According to r²SCAN+rVV10, InLaSr₂Te₄ (space group P2/m) has an n-type DOS effective mass of 0.71 m_e, a conduction-band effective DOS at 300 K of 1.5e+19 cm⁻³, an energy of the next conduction band above the lowest one of 1.12 eV, an effective hole mass of 0.50 m_e, a hole DOS mass m_dh of 0.55 m_e and a valence-band effective DOS at 300 K of 1e+19 cm⁻³.